zinc-blende InN by DFT (PBE) => conventional cell volume 128.1 Å³, number of atoms in the cell 8, volume per atom 16.01 Å³
trigonal Pb1 S2 Sn1 (P-3m1) by PET-MAD-S 1.6 (machine-learned potential) => conventional cell volume 104.4 Å³, number of formula units Z 1
tetragonal Br6 In2 Zr1 (P4/mnc) by r2SCAN+rVV10 => conventional cell volume 565.6 Å³, number of formula units Z 2
monoclinic Mg1 O2 Zn1 (C2/m) by DFT (r2SCAN) => conventional cell volume 152.2 Å³, number of formula units Z 4